DFT results

[r2SCAN] orthorhombic NiMo₂B₂: plasma frequency = 3.32 eV, root-mean-square Fermi velocity = 3.59 ×10⁵ m/s, product of resistivity and mean free path = 17.5 ×10⁻¹⁶ Ω m², lowest plasma frequency ω_p = 3.22 eV, largest intraband plasma frequency = 3.49 eV, product of resistivity and electron mean free path along the most favourable axis = 16.0 ×10⁻¹⁶ Ω m²
[r2SCAN] shandite-type Ni3Pb2Se2 in R-3m (remark: metallic, and in good metals electrons carry most of the heat): ratio of bulk modulus to shear modulus = 2.68, speed of sound (longitudinal) = 3.24 km s⁻¹, sound velocity v_T (shear mode) = 1.62 km s⁻¹, mean sound velocity v_m = 1.82 km s⁻¹, characteristic Debye temperature Θ = 203 K, glass limit of κ_lat = 0.51 W m⁻¹ K⁻¹
[r2SCAN] RuNbP in Pnma, #62: mean ε2 over 800–2500 nm (interband only, no Drude term) = 35
[r2SCAN] Ti4Cr2Zn3C3 in C2/c: electronic density of states at the Fermi level N(E_F) = 0.40 per eV per atom
[r2SCAN] Zn₄ScY₅ in Pmmm, #47: average Bader charge of Y = 1.30 e, average Bader charge of Sc = -0.19 e, average Bader charge of Zn = -1.54 e
[r²SCAN with HSE06 band edges] HgP₂ in P4₃2₁2, #96, Hg-site vacancy (V_Hg), in the growth that favours it most (remark: further charges may be stable): formation energy at the VBM for charge state 0 = 2.56 eV, formation energy at the VBM for charge state -1 = 2.59 eV, formation energy at the VBM for charge state -2 = 2.78 eV
[r2SCAN] InRuO4 in R-3m (remark: the magnetic order is undecided): magnetization M = 0.17 μ_B/atom
[r²SCAN + SOC] TcP3 in Pnma, holes (remark: The undoped crystal's own electrons and holes change the coefficient by 10 μV/K or more up to 10¹⁹ per cm³ at 600 K and up to 10²⁰ at 900 K, and the second set's often at heavier doping and lower temperature too. Those values, of which some even have their sign reversed, hang on the gap, and on giving electrons and holes the same relaxation time. r2SCAN usually makes a gap too narrow. HSE06 gives these bands a gap of 0.90 eV): Seebeck coefficient S at T = 300 K and doping concentration 1e+18 cm⁻³ = 521 μV K⁻¹, Seebeck coefficient S at T = 300 K and doping concentration 1e+19 cm⁻³ = 330 μV K⁻¹, Seebeck coefficient S at T = 300 K and doping concentration 1e+20 cm⁻³ = 169 μV K⁻¹, Seebeck coefficient S at T = 300 K and doping concentration 1e+21 cm⁻³ = 56 μV K⁻¹
[r2SCAN] Fe5CoAl6 in P2/m: bulk modulus = 120 GPa
[r²SCAN+rVV10 with HSE06 band edges] trigonal MgCl₂(0001) grown on tetragonal K₂HgO₂(110): valence band lineup (film measured from the substrate) = -3.93 eV, conduction band lineup (film measured from the substrate) = -0.212 eV
[r2SCAN] AuPdHf in P4/nmm, #129: plasma frequency = 4.19 eV, root-mean-square Fermi velocity = 6.12 ×10⁵ m/s, product of resistivity and mean free path = 17.7 ×10⁻¹⁶ Ω m², lowest plasma frequency ω_p = 3.69 eV, largest intraband plasma frequency = 4.42 eV, product of resistivity and electron mean free path along the most favourable axis = 15.7 ×10⁻¹⁶ Ω m²
[r²SCAN+rVV10] Sn₂Sb₂Te₅ in P3̄m1, #164: distance to the convex hull = 2 meV per atom, E_coh = 2.98 eV per atom, theoretical density = 6.39 g/cc, E_form (SOC) = -0.188 eV per atom